Computed values

Calculations on the potassium copper sulfide KCuS₂ (#63) (element: Cu) with harmonic phonons in HSE06 (as a correction to r2SCAN's) yield an upper-to-lower edge frequency ratio of the lowest phonon band gap (HSE06, 1 if no gap) of 1.34, a vibrational zero-point energy (ZPE) with the HSE06 hybrid functional of 34.6 meV/atom, a S_vib (298 K, HSE06) of 141.2 J/(mol K), a harmonic vibrational specific heat Cv at T = 298 K calculated with HSE06 of 91.2 J/(mol K), a mean vibration frequency ⟨ω⟩ of copper atoms at the HSE06 level of 208 1/cm and a HSE06-calculated mean force constant of the copper sublattice of 237 N/m.